Calculated properties

| Compound | Symmetry | System | Theory | Remark | Thermoelectric power (TEP) at 600 K with doping of 1e+18 per cubic centimetre [μV K⁻¹] | Thermoelectric power (TEP) at 600 K with doping of 1e+19 per cubic centimetre [μV K⁻¹] | Thermoelectric power (TEP) at 600 K with doping of 1e+20 per cubic centimetre [μV K⁻¹] | Thermoelectric power (TEP) at 600 K with doping of 1e+21 per cubic centimetre [μV K⁻¹] |
|---|---|---|---|---|---|---|---|---|
| ordered Mg0.5Hg0.5Te | R3m | mobile holes (h⁺) | HSE06 with spin–orbit coupling | - | 518 | 326 | 166 | 51 |
| Ba2CaUO6 | P21/c | free carriers (electrons) | r2SCAN with spin–orbit coupling | The undoped crystal's own electrons and holes change the coefficient by 10 μV/K or more up to 10¹⁸ per cm³ at 900 K, and the second set's often at heavier doping and lower temperature too. Those values hang on the gap, and on giving electrons and holes the same relaxation time. r2SCAN usually makes a gap too narrow. HSE06 gives these bands a gap of 3.81 eV; The electrons are so heavy that they may hop rather than move in bands, which the calculation assumes | -815 | -616 | -417 | -212 |
| CdSbS2Br | C2/m | free carriers (electrons) | HSE06 with spin–orbit coupling | - | -602 | -404 | -212 | -31 |
| Y2AgAuO4 | P-6m2 | free carriers (electrons) | HSE06 with spin–orbit coupling | - | -608 | -412 | -229 | -101 |
| AgBiW2O8 | C2/m | electrons | r2SCAN with spin–orbit coupling | - | -665 | -467 | -270 | -90 |
| low-cristobalite AlPO4 | - | mobile holes (h⁺) | HSE06 with spin–orbit coupling | - | 776 | 578 | 383 | 207 |
| Ti2FeNiSb2 | R3m | electrons | r2SCAN with spin–orbit coupling | The undoped crystal's own electrons and holes change the coefficient by 10 μV/K or more up to 10¹⁹ per cm³ at 900 K, and the second set's often at heavier doping and lower temperature too. Those values hang on the gap, and on giving electrons and holes the same relaxation time. HSE06 gives these bands a gap of 1.50 eV | -828 | -632 | -434 | -238 |
| As2S5 | Fdd2 | electrons | HSE06 with spin–orbit coupling | - | -665 | -467 | -272 | -97 |